Computed values

the barium tin nitride Ba₃SnN (P6₃/mmc, No. 194) was studied in r²SCAN+rVV10, where its Drude plasma frequency equals 2.17 eV, its root-mean-square Fermi velocity equals 3.12 ×10⁵ m/s, its figure of merit ρ0λ equals 33.8 ×10⁻¹⁶ Ω m², its lowest free-carrier plasma energy equals 1.80 eV, its maximum Drude plasma frequency equals 2.33 eV and its product of bulk resistivity and mean free path (ρ0λ) along the optimal axis equals 29.3 ×10⁻¹⁶ Ω m².

ScZrZn intermetallic (Cmcm, No. 63) was studied in r2SCAN, where its Drude plasma frequency equals 2.72 eV, its root-mean-square Fermi velocity equals 2.92 ×10⁵ m/s, its figure of merit ρ0λ equals 21.4 ×10⁻¹⁶ Ω m², its lowest free-carrier plasma energy equals 2.04 eV, its maximum Drude plasma frequency equals 3.61 eV and its product of bulk resistivity and mean free path (ρ0λ) along the optimal axis equals 12.8 ×10⁻¹⁶ Ω m².

Within r2SCAN, the rubidium sodium silicide RbNa₂Si₁₇ (Fd-3m, No. 227) is found to have a Drude plasma frequency of 2.43 eV, a root-mean-square Fermi velocity of 3.97 ×10⁵ m/s and a figure of merit ρ0λ of 35.8 ×10⁻¹⁶ Ω m².

Within r2SCAN, the scandium selenide Sc₂Se (Pnma, No. 62) is found to have a Drude plasma frequency of 1.94 eV, a root-mean-square Fermi velocity of 1.88 ×10⁵ m/s, a figure of merit ρ0λ of 26.8 ×10⁻¹⁶ Ω m², a lowest free-carrier plasma energy of 1.80 eV, a maximum Drude plasma frequency of 2.15 eV and a product of bulk resistivity and mean free path (ρ0λ) along the optimal axis of 22.7 ×10⁻¹⁶ Ω m².

the chromium rhodium sulfide Cr₃Rh₃S₈ (P-1, No. 2) was studied in r2SCAN, where its Drude plasma frequency equals 1.46 eV, its root-mean-square Fermi velocity equals 2.12 ×10⁵ m/s, its figure of merit ρ0λ equals 52.9 ×10⁻¹⁶ Ω m², its lowest free-carrier plasma energy equals 0.98 eV, its maximum Drude plasma frequency equals 1.86 eV and its product of bulk resistivity and mean free path (ρ0λ) along the optimal axis equals 36.8 ×10⁻¹⁶ Ω m².

Within r2SCAN, VRh₃Pt₁₂ intermetallic (P4/mmm, No. 123) is found to have a Drude plasma frequency of 5.03 eV, a root-mean-square Fermi velocity of 3.28 ×10⁵ m/s, a figure of merit ρ0λ of 7.34 ×10⁻¹⁶ Ω m², a lowest free-carrier plasma energy of 4.08 eV, a maximum Drude plasma frequency of 5.44 eV and a product of bulk resistivity and mean free path (ρ0λ) along the optimal axis of 6.46 ×10⁻¹⁶ Ω m².

Within r2SCAN, EuSiTeO₆ (P312, No. 149) is found to have a Drude plasma frequency of 0.74 eV, a root-mean-square Fermi velocity of 0.81 ×10⁵ m/s, a figure of merit ρ0λ of 134 ×10⁻¹⁶ Ω m², a lowest free-carrier plasma energy of 0.53 eV, a maximum Drude plasma frequency of 0.82 eV and a product of bulk resistivity and mean free path (ρ0λ) along the optimal axis of 116 ×10⁻¹⁶ Ω m².

Within r2SCAN, La₂RhSn₆ intermetallic (Amm2, No. 38) is found to have a Drude plasma frequency of 3.59 eV, a root-mean-square Fermi velocity of 5.60 ×10⁵ m/s, a figure of merit ρ0λ of 23.5 ×10⁻¹⁶ Ω m², a lowest free-carrier plasma energy of 1.50 eV, a maximum Drude plasma frequency of 4.39 eV and a product of bulk resistivity and mean free path (ρ0λ) along the optimal axis of 15.4 ×10⁻¹⁶ Ω m².

ScPTe (Pnma) was studied in r2SCAN, where its Drude plasma frequency equals 0.48 eV, its root-mean-square Fermi velocity equals 2.26 ×10⁵ m/s, its figure of merit ρ0λ equals 554 ×10⁻¹⁶ Ω m², its lowest free-carrier plasma energy equals 0.44 eV, its maximum Drude plasma frequency equals 0.52 eV and its product of bulk resistivity and mean free path (ρ0λ) along the optimal axis equals 441 ×10⁻¹⁶ Ω m².

Within r2SCAN, the sodium palladium fluoride Na₃Pd₅F₁₂ (C2/m, No. 12) is found to have a Drude plasma frequency of 0.83 eV, a root-mean-square Fermi velocity of 2.06 ×10⁵ m/s, a figure of merit ρ0λ of 147 ×10⁻¹⁶ Ω m², a lowest free-carrier plasma energy of 0.05 eV, a maximum Drude plasma frequency of 1.29 eV and a product of bulk resistivity and mean free path (ρ0λ) along the optimal axis of 61.6 ×10⁻¹⁶ Ω m².

Mg4Ag (R-3m) was studied in r2SCAN, where its Drude plasma frequency equals 7.17 eV, its root-mean-square Fermi velocity equals 10.5 ×10⁵ m/s, its figure of merit ρ0λ equals 10.7 ×10⁻¹⁶ Ω m², its lowest free-carrier plasma energy equals 7.04 eV, its maximum Drude plasma frequency equals 7.44 eV and its product of bulk resistivity and mean free path (ρ0λ) along the optimal axis equals 10.6 ×10⁻¹⁶ Ω m².

Zr4CSb2P (P-3m1) was studied in r2SCAN, where its Drude plasma frequency equals 3.02 eV, its root-mean-square Fermi velocity equals 3.61 ×10⁵ m/s, its figure of merit ρ0λ equals 21.1 ×10⁻¹⁶ Ω m², its lowest free-carrier plasma energy equals 2.96 eV, its maximum Drude plasma frequency equals 3.15 eV and its product of bulk resistivity and mean free path (ρ0λ) along the optimal axis equals 20.3 ×10⁻¹⁶ Ω m².

Within r2SCAN, Y₈P₄Se₃ (C2/m, No. 12) is found to have a Drude plasma frequency of 2.99 eV, a root-mean-square Fermi velocity of 4.26 ×10⁵ m/s, a figure of merit ρ0λ of 26.7 ×10⁻¹⁶ Ω m², a lowest free-carrier plasma energy of 2.75 eV, a maximum Drude plasma frequency of 3.18 eV and a product of bulk resistivity and mean free path (ρ0λ) along the optimal axis of 23.8 ×10⁻¹⁶ Ω m².

YAg2Zn2 (C2/m) was studied in r2SCAN, where its Drude plasma frequency equals 5.02 eV, its root-mean-square Fermi velocity equals 7.39 ×10⁵ m/s, its figure of merit ρ0λ equals 15.5 ×10⁻¹⁶ Ω m², its lowest free-carrier plasma energy equals 4.35 eV, its maximum Drude plasma frequency equals 5.84 eV and its product of bulk resistivity and mean free path (ρ0λ) along the optimal axis equals 12.1 ×10⁻¹⁶ Ω m².

Within r2SCAN, Sc₂Ir₅GeB₂ (P4/mbm, No. 127) is found to have a Drude plasma frequency of 3.25 eV, a root-mean-square Fermi velocity of 4.68 ×10⁵ m/s, a figure of merit ρ0λ of 23.6 ×10⁻¹⁶ Ω m², a lowest free-carrier plasma energy of 1.98 eV, a maximum Drude plasma frequency of 4.89 eV and a product of bulk resistivity and mean free path (ρ0λ) along the optimal axis of 10.4 ×10⁻¹⁶ Ω m².

CrAg₃Au₁₂ intermetallic (P4/mmm, No. 123) was studied in r2SCAN, where its Drude plasma frequency equals 6.46 eV, its root-mean-square Fermi velocity equals 9.73 ×10⁵ m/s, its figure of merit ρ0λ equals 12.2 ×10⁻¹⁶ Ω m², its lowest free-carrier plasma energy equals 6.36 eV, its maximum Drude plasma frequency equals 6.51 eV and its product of bulk resistivity and mean free path (ρ0λ) along the optimal axis equals 12.1 ×10⁻¹⁶ Ω m².

the barium silver silicide BaAgSi (Immm, No. 71) was studied in r2SCAN, where its Drude plasma frequency equals 3.07 eV, its root-mean-square Fermi velocity equals 4.22 ×10⁵ m/s, its figure of merit ρ0λ equals 26.8 ×10⁻¹⁶ Ω m², its lowest free-carrier plasma energy equals 1.41 eV, its maximum Drude plasma frequency equals 3.70 eV and its product of bulk resistivity and mean free path (ρ0λ) along the optimal axis equals 18.6 ×10⁻¹⁶ Ω m².

PdAgGa₄ intermetallic (Fddd, No. 70) was studied in r2SCAN, where its Drude plasma frequency equals 6.82 eV, its root-mean-square Fermi velocity equals 9.94 ×10⁵ m/s, its figure of merit ρ0λ equals 11.4 ×10⁻¹⁶ Ω m², its lowest free-carrier plasma energy equals 6.43 eV, its maximum Drude plasma frequency equals 7.19 eV and its product of bulk resistivity and mean free path (ρ0λ) along the optimal axis equals 10.6 ×10⁻¹⁶ Ω m².

Within r2SCAN, RhGeO₄ (I4₁md, No. 109) is found to have a Drude plasma frequency of 0.95 eV, a root-mean-square Fermi velocity of 1.55 ×10⁵ m/s, a figure of merit ρ0λ of 109 ×10⁻¹⁶ Ω m², a lowest free-carrier plasma energy of 0.70 eV, a maximum Drude plasma frequency of 1.05 eV and a product of bulk resistivity and mean free path (ρ0λ) along the optimal axis of 91.4 ×10⁻¹⁶ Ω m².

Within r²SCAN+rVV10, GaBi (P21/m) is found to have a Drude plasma frequency of 8.48 eV, a root-mean-square Fermi velocity of 13.2 ×10⁵ m/s, a figure of merit ρ0λ of 9.59 ×10⁻¹⁶ Ω m², a lowest free-carrier plasma energy of 4.87 eV, a maximum Drude plasma frequency of 9.83 eV and a product of bulk resistivity and mean free path (ρ0λ) along the optimal axis of 6.99 ×10⁻¹⁶ Ω m².

MgGa6Sn (Amm2) was studied in r2SCAN, where its Drude plasma frequency equals 8.35 eV, its root-mean-square Fermi velocity equals 11.8 ×10⁵ m/s, its figure of merit ρ0λ equals 8.78 ×10⁻¹⁶ Ω m², its lowest free-carrier plasma energy equals 7.44 eV, its maximum Drude plasma frequency equals 8.80 eV and its product of bulk resistivity and mean free path (ρ0λ) along the optimal axis equals 7.97 ×10⁻¹⁶ Ω m².

Within r2SCAN, the yttrium cobalt nickel silicide Y₂CoNiSi₄ (Amm2, No. 38) is found to have a Drude plasma frequency of 4.55 eV, a root-mean-square Fermi velocity of 5.66 ×10⁵ m/s, a figure of merit ρ0λ of 14.0 ×10⁻¹⁶ Ω m², a lowest free-carrier plasma energy of 2.56 eV, a maximum Drude plasma frequency of 5.49 eV and a product of bulk resistivity and mean free path (ρ0λ) along the optimal axis of 9.49 ×10⁻¹⁶ Ω m².

pyrochlore Yb₂Ru₂O₇ was studied in r2SCAN, where its Drude plasma frequency equals 0.84 eV, its root-mean-square Fermi velocity equals 0.60 ×10⁵ m/s and its figure of merit ρ0λ equals 61.1 ×10⁻¹⁶ Ω m².

Within r2SCAN, Zr4ZnC3 (P63/mmc) is found to have a Drude plasma frequency of 3.03 eV, a root-mean-square Fermi velocity of 4.25 ×10⁵ m/s, a figure of merit ρ0λ of 24.6 ×10⁻¹⁶ Ω m², a lowest free-carrier plasma energy of 1.92 eV, a maximum Drude plasma frequency of 3.45 eV and a product of bulk resistivity and mean free path (ρ0λ) along the optimal axis of 19.8 ×10⁻¹⁶ Ω m².